Calculated properties

| compound | symmetry | functional | result |
|---|---|---|---|
| RhCaSb2 | P4/nmm | DFT-r2SCAN | mean Bader charge (Ca) 1.41 e; mean Bader charge (Rh) -0.65 e; mean Bader charge (Sb) -0.38 e |
| C24H38Cu4I6N4O4 | P-1 | r2SCAN+rVV10 | mean Bader charge (N) -1.19 e; mean Bader charge (H) 0.09 e; mean Bader charge (Cu) 0.40 e; mean Bader charge (C) 0.30 e; mean Bader charge (O) -1.13 e; mean Bader charge (I) -0.51 e |